Computed values

Compound & Space group & Theory & DOS at E$_F$ with SOC [per eV per atom] \\
\hline
In$_3$Ti$_{10}$Sb$_3$ & P$\bar{6}$2m, hexagonal & r2SCAN & 0.63 \\